BaY₂S₃ in P3̄m1, no. 164, (0001)-oriented surface, top layer a half-occupied layer of Ba, then S by r²SCAN -> tensile surface stress averaged over directions 1.1 N/m
Mg₂Ga₉Sn in P4/mmm, no. 123, Mössbauer hyperfine parameters of 119Sn by r²SCAN -> isomer shift against CaSnO3 or SnO2 (Sn) 2.70 mm/s, quadrupole splitting (Sn) -0.49 mm/s, field gradient Vzz (Sn) 5.87 ×10²¹ V/m², field gradient's asymmetry (Sn) 0.00